[r2SCAN+D4] Cl2 Se2 (space group Pcca, no. 54): unit-cell volume = 466.4 Å³, number of atoms in the cell = 16, volume per atom = 29.15 Å³
[DFT-PBEsol] Ir1 Rh2 Sc3 Sn3 (space group P-62m, no. 189): unit cell volume (9 atoms) = 167.0 Å³, volume per atom = 18.55 Å³